First-principles data

* NiWS4 in Ibam: r2SCAN+rVV10 volume 24.5 Å³/atom
* BaSrGe in P4/nmm: DFT (r2SCAN) volume 37.7 Å³/atom